DFT results

formula; space group; method; result
C11H9Cl2NO2; P-1; r2SCAN+rVV10; "average atomic basin volume of carbon from Bader analysis 9.6 Å³; average atomic basin volume of hydrogen from Bader analysis 6.2 Å³; average atomic basin volume of oxygen from Bader analysis 15.1 Å³; average atomic basin volume of nitrogen from Bader analysis 14.1 Å³; average atomic basin volume of chlorine from Bader analysis 29.6 Å³"
S1 Se5 Ti3; P3m1; HSE06+D3(BJ); theoretical E_g 0.00 eV
Cs1 Se3 Ta1; Cmc2_1; r²SCAN; net magnetization 0.00 μB/atom
Sr2Pt4GeAs3; P-4m2; r²SCAN; "absorption cross section per unit volume of a small sphere in water from 400 to 700 nm 25 μm²/μm³; absorption cross section per unit volume of a small sphere in water from 700 to 1350 nm 7.2 μm²/μm³"